According to HSE06 with spin-orbit coupling, LiBi3O4I2 (space group Amm2) has a HSE06 band gap including spin-orbit coupling of 1.94 eV, a VB-edge spin splitting Δv from HSE06 of 9 meV, a CBM spin splitting (HSE06) of 282 meV, an αR (CBM, HSE06) of 1.92 eV Å, a fraction of the CBM spin texture along a single axis (HSE06) of 83 % and an overall proportion of CBM spin polarization along one axis from HSE06 of 59 %.